First-principles data

Formula & Space group & Functional & Result \\
\hline
monoclinic MoWO$_{4}$Cl$_{4}$ & Pm & r2SCAN+rVV10 & volume of the unit cell 236.7 Å³; number of formula units Z 1 \\
orthorhombic TaMoCuPt & Pmmm & PBEsol & volume of the unit cell (Z = 1) 58.97 Å³ \\
rhombohedral PdSO & R3m & rev-vdW-DF2 & volume of the unit cell (hexagonal axes, 9 atoms) 146.8 Å³ \\
trigonal Li$_{2}$CeBr$_{6}$ & P-31m & r2SCAN+rVV10 & volume of the unit cell 248.7 Å³; number of atoms in the cell 9; volume per atom 27.63 Å³ \\
trigonal MoSiC$_{2}$ & P3m1 & r2SCAN & volume of the unit cell (8 atoms) 91.85 Å³ \\
orthorhombic TaTiFe & Imma & r2SCAN+rVV10 & volume of the unit cell (12 atoms) 178.7 Å³; volume per atom 14.89 Å³ \\
rhombohedral Ge$_{4}$CuSSe$_{4}$ & R3m & MACE-MPA-0 (machine-learned potential) & volume of the unit cell (hexagonal axes) 698.4 Å³; number of formula units Z 3; volume per atom 23.28 Å³ \\
tetragonal Ti$_{2}$Pd$_{2}$AlSb & I-42d & r2SCAN & volume of the unit cell (Z = 4) 448.8 Å³ \\